Within G0W0 with the Wannier-Mott model (from r2SCAN), 2H-GaS (remark: with the binding by the Wannier-Mott model) is found to have an energy of the lowest direct exciton by G0W0 and the Bethe-Salpeter equation of 3.00 eV.